a learned potential, Reuss's bound at 300 K, on a structure that the potential relaxed and DFT didn't gives hexagonal B1 Si3 Zr5 (P6_3/mcm) a K_R (300 K, MLIP) of 143.6 GPa.

a learned potential, Reuss's bound at 300 K, on a structure that the potential relaxed and DFT didn't predicts that TaNbP8 (C2) has a K_R (300 K, MLIP) of 130.1 GPa.

a learned potential, Reuss's bound at 300 K, on a structure that the potential relaxed and DFT didn't predicts that orthorhombic B1 Nb1 Ni1 (Pnma) has a K_R (300 K, MLIP) of 257.4 GPa.

a learned potential, Reuss's bound at 300 K, on a structure that the potential relaxed and DFT didn't gives MgRh5Zn2B2 (P4/mbm) a K_R (300 K, MLIP) of 174.8 GPa.

PET-OMat, Reuss's bound at 300 K (on a structure that the potential relaxed and DFT didn't) gives rhombohedral Mn1 Mo2 O7 (R-3) a K_R (300 K, MLIP) of 13 GPa.

a learned potential, Reuss's bound at 300 K, on a structure that the potential relaxed and DFT didn't predicts that Na4MnZr2Cl12 (Cmmm) has a K_R (300 K, MLIP) of 12.2 GPa.

a learned potential, Reuss's bound at 300 K, on a structure that the potential relaxed and DFT didn't predicts that orthorhombic Ge1 Ni1 Ti1 (Pnma) has a K_R (300 K, MLIP) of 156.9 GPa.

a learned potential, Reuss's bound at 300 K, on a structure that the potential relaxed and DFT didn't gives Gd3Co7Ni2B6 (Cmmm) a K_R (300 K, MLIP) of 188.7 GPa.

a learned potential, Reuss's bound at 300 K, on a structure that the potential relaxed and DFT didn't predicts that tetragonal Mg1 P1 Tc1 (P4/nmm) has a K_R (300 K, MLIP) of 129.3 GPa.

a learned potential, Reuss's bound at 300 K, on a structure that the potential relaxed and DFT didn't gives orthorhombic P3 Pd5 Rb1 (Cmcm) a K_R (300 K, MLIP) of 88 GPa.

a learned potential, Reuss's bound at 300 K, on a structure that the potential relaxed and DFT didn't predicts that NaBF4 (P6222) has a K_R (300 K, MLIP) of 21.5 GPa.

a learned potential, Reuss's bound at 300 K, on a structure that the potential relaxed and DFT didn't predicts that hexagonal Ba1 K1 P1 (P-62m) has a K_R (300 K, MLIP) of 30.3 GPa.

a learned potential, Reuss's bound at 300 K, on a structure that the potential relaxed and DFT didn't gives MgRuSb (P4/nmm) a K_R (300 K, MLIP) of 94.4 GPa.

a learned potential, Reuss's bound at 300 K, on a structure that the potential relaxed and DFT didn't predicts that monoclinic B2 C4 La1 (Cc) has a K_R (300 K, MLIP) of 132.4 GPa.

a learned potential, Reuss's bound at 300 K, on a structure that the potential relaxed and DFT didn't predicts that MgZn12 (I4/mmm) has a K_R (300 K, MLIP) of 63.7 GPa.

a learned potential, Reuss's bound at 300 K, on a structure that the potential relaxed and DFT didn't predicts that hexagonal C2 Re1 Sc1 (P6_3/mmc) has a K_R (300 K, MLIP) of 286.2 GPa.

PET-OMAD, Reuss's bound at 300 K (on a structure that the potential relaxed and DFT didn't) gives Ba2H3I (P-3m1) a K_R (300 K, MLIP) of 26 GPa.

PET-OMAD, Reuss's bound at 300 K (on a structure that the potential relaxed and DFT didn't) predicts that cubic Al2 Ru1 Tc1 (Fm-3m) has a K_R (300 K, MLIP) of 195 GPa.

a learned potential, Reuss's bound at 300 K, on a structure that the potential relaxed and DFT didn't predicts that Li2Mg5Cu (P4/mmm) has a K_R (300 K, MLIP) of 34.5 GPa.

a learned potential, Reuss's bound at 300 K, on a structure that the potential relaxed and DFT didn't predicts that MgFeB2 (Pnma) has a K_R (300 K, MLIP) of 156.2 GPa.